Within MACE-MPA-0 (machine-learned potential), intermetallic MoNiCu2 in P4mm is found to have a volume of the conventional unit cell of 50.96 Å³, a number of formula units Z of 1 and a volume per atom of 12.74 Å³.
Within r2SCAN, Ru2GeSn in P4/mmm is found to have a unit cell volume of 60.30 Å³ and a number of formula units Z of 1.
Within vdW-DF3-opt2, SnGeC in P3m1 is found to have a unit cell volume of 233.4 Å³ and a number of atoms in the cell of 12.
Within r2SCAN, Ba3YPtRuO9 in C2/m is found to have a cell volume V of 888.0 Å³ and a number of atoms in the cell of 60.
the barium yttrium vanadium oxide BaYV2O6 in P-1 was studied in PBE+U, where its unit cell volume equals 246.8 Å³ and its number of atoms in the cell equals 20.
Tl2Ag2SiS4 in C2/c was studied in r2SCAN+rVV10, where its volume of the unit cell (36 atoms) equals 842.8 Å³.
Cs2HgPb in Cmcm was studied in r2SCAN+rVV10, where its cell volume (Z = 4) equals 731.5 Å³ and its volume per atom equals 45.72 Å³.
the silver indium telluride AgInTe2 in R3m was studied in vdW-DF-cx, where its volume of the unit cell (hexagonal axes, 12 atoms) equals 404.6 Å³.
Within PET-OMat-S (machine-learned potential), the cobalt ruthenium silicide Co3RuSi8 in Pmmm is found to have a unit cell volume of 163.0 Å³, a number of formula units Z of 1 and a volume per atom of 13.58 Å³.
Within r2SCAN, NbV5Ge2C in Amm2 is found to have a volume of the conventional unit cell of 234.2 Å³ and a number of atoms in the cell of 18.
Within HSE06, SnVO4 in Cmmm is found to have a cell volume (12 atoms) of 129.7 Å³ and a volume per atom of 10.81 Å³.
the magnesium cadmium zinc telluride MgCd2Zn3Te6 in P3m1 was studied in HISS+SOC, where its unit cell volume (12 atoms) equals 376.5 Å³ and its volume per atom equals 31.37 Å³.
NaGeSb in R3m was studied in r2SCAN, where its cell volume V (hexagonal axes) equals 249.8 Å³ and its number of formula units Z equals 3.
Within PET-OMat-S (machine-learned potential), ordered Ga0.25Al0.75N in C2/m is found to have a conventional cell volume of 139.9 Å³ and a number of atoms in the cell of 16.
the indium gold antimonide In4AuSb5 in Imm2 was studied in rev-vdW-DF2, where its unit-cell volume equals 707.3 Å³ and its number of formula units Z equals 2.
Cd3STe2 in P-3m1 was studied in PBEsol, where its cell volume (6 atoms) equals 146.6 Å³.